DFT results

At the PBE level, Ba1 Bi1 Pd2 Sb1 (Pmm2) shows a cell volume of 260.5 Å³ and a number of formula units Z of 2.